Computed values

1. V2O3F (Amm2, No. 38): r2SCAN+U fit to orders spin-wave stiffness constant from a fit to the energies of magnetic configurations 175 meV Å²